Calculated properties

Task: estimate the r2SCAN result for MnRh5Zn2 (space group I4/mmm, no. 139).
Answer: volume of the conventional unit cell (Z = 2) 217.1 Å³ and volume per atom 13.57 Å³

Q: What does HISS give for Ca2Ru2BC (space group P4mm, no. 99)?
A: The unit cell volume (6 atoms) is 122.7 Å³ and the volume per atom is 20.45 Å³.

Task: estimate the PET-OMat-S+D3(BJ) (machine-learned potential) result for Pd3Ta2S8 (space group P-3m1, no. 164).
Answer: unit-cell volume 299.5 Å³ and number of atoms in the cell 13

Q: What does r2SCAN give for Ra3Sr3SO5 (space group Cm, no. 8)?
A: The unit cell volume (24 atoms) is 538.9 Å³.

Q: What does PBE+D3 give for CsAuO (space group Cmcm)?
A: The conventional cell volume (Z = 4) is 378.0 Å³.

Task: estimate the PBE+D3(BJ) result for HfSnSSe3 (space group P3m1, no. 156).
Answer: cell volume V (Z = 1) 146.3 Å³

Task: estimate the r2SCAN result for Zn3STe2 (space group I212121, no. 24).
Answer: cell volume V (Z = 4) 554.6 Å³ and volume per atom 23.11 Å³

Q: What does PET-MAD-S 1.6 (machine-learned potential) give for Hf3NiC (space group Cmcm, no. 63)?
A: The volume of the conventional unit cell is 319.2 Å³ and the number of formula units Z is 4.

Q: What does r2SCAN+rVV10 give for Zn5S2Se2Te (space group R3m, no. 160)?
A: The unit cell volume (hexagonal axes) is 667.6 Å³ and the number of formula units Z is 3.

Q: What does r2SCAN-L give for Zn2GaNO2 (space group Cmc21)?
A: The volume of the unit cell is 284.9 Å³ and the number of atoms in the cell is 24.

Q: What does LDA give for Ta4SeS (space group P4/nmm)?
A: The volume of the unit cell (12 atoms) is 204.4 Å³.

Task: estimate the PET-OMAD-S+D3(BJ) (machine-learned potential) result for AgInCl4 (space group C2/m, no. 12).
Answer: volume of the unit cell 279.9 Å³ and number of formula units Z 2

Task: estimate the LDA result for Rb2TiF4Cl2 (space group C2/m).
Answer: volume of the unit cell 338.9 Å³ and number of atoms in the cell 18

Q: What does LDA give for Zr2TiSi3O12 (space group P2, no. 3)?
A: The unit cell volume (18 atoms) is 271.8 Å³ and the volume per atom is 15.10 Å³.

Q: What does r2SCAN+D3(BJ) give for PdV2Se6 (space group C2/m, no. 12)?
A: The unit cell volume (Z = 2) is 357.3 Å³.

Q: What does r2SCAN+rVV10 give for HgSnSeTe (space group P3m1, no. 156)?
A: The volume of the conventional unit cell is 259.9 Å³ and the number of formula units Z is 2.